First-principles data

formula, space group, system, theory, adsorption energy of H2O on a metal or metalloid ion [eV]
spinel Fe₂MnO₄(100) surface, Fd3̄m, on: cation, r2SCAN+U, -1.22